r2SCAN, harmonic gives titanium telluride (Ti₅Te₄) (space group I4/m) a highest optical phonon frequency at the Gamma point calculated with r2SCAN without LO/TO splitting of 275 1/cm, a r2SCAN most negative phonon frequency (0 if no imaginary modes) of -13 1/cm, a softest optical mode frequency at the Γ point (r2SCAN, negative for an unstable mode) of 75 1/cm, a highest r2SCAN phonon frequency of 276 1/cm and a lowest r2SCAN phonon frequency at zone-boundary points q = G/2 (negative if imaginary) of -13 1/cm.